Simulation summary

* tetragonal K₄CuV₅O₁₅Cl (space group P4, No. 75): r2SCAN + spin-orbit coupling local orbital moment on Cu for spin quantisation along the c axis 0.087 μ_B, μ_orb of Cu (spins ∥ a) 0.032 μ_B
* tetragonal Sc₂LiGa intermetallic (space group I4/mmm, No. 139): DFT (r2SCAN) density ρ 3.619 g/cm³, average nearest-neighbor distance ⟨d_NN⟩ 2.917 Å, average distance between Li and its 8 nearest neighbours 2.917 Å
* triclinic C₁₈H₁₄O₂ (space group P1̄, No. 2): r2SCAN+rVV10 shifted to the HSE06 gap threshold energy for direct absorption of 1 per micrometer 2.87 eV, theoretical onset–gap separation (E_onset − E_gap) 0.09 eV, threshold energy for direct absorption of 10 per micrometer 3.47 eV, direct absorption coefficient at 589 nm 0.00 per μm, ideal solar conversion efficiency of a 0.5 micron thick PV cell without phonon-assisted absorption 5.9 %
* Sc4NiAu3 (space group P4/mmm): DFT (r2SCAN) ε_1 at 633 nm -1.7, imaginary part of the dielectric function at 633 nm 6.0